r²SCAN gives Gd₃O₇Ru [Cmc2₁] a compliances at 0 K (S11) of 5.06 1/TPa, a compliances at 0 K (S22) of 9.12 1/TPa, a compliances at 0 K (S33) of 4.88 1/TPa, a compliances at 0 K (S12) of -2.18 1/TPa, a compliances at 0 K (S13) of -1.78 1/TPa and a compliances at 0 K (S23) of -1.44 1/TPa.
r²SCAN gives ordered Mg₀.₂₅Zn₀.₇₅O [Pmn2₁] a compliances at 0 K (S11) of 8.15 1/TPa, a compliances at 0 K (S22) of 8.16 1/TPa, a compliances at 0 K (S33) of 7.44 1/TPa, a compliances at 0 K (S12) of -3.49 1/TPa, a compliances at 0 K (S13) of -2.40 1/TPa and a compliances at 0 K (S23) of -2.40 1/TPa.